Computed values

## rhombohedral CuTaO3 (space group R-3c)
r2SCAN results
bulk modulus: 236 GPa